First-principles data

r2SCAN+rVV10 gives CdS(11-20) (P63mc) on BeS(110) (F-43m) a work of separation of 0.327 J/m2, a shortest film–substrate distance of 2.14 Å and an interface dipole barrier of -0.401 eV.
r2SCAN+rVV10 predicts that Ca3PbSe4 in Cmmm, no. 65 has an energy offset between the first and second valence bands of 0.54 eV.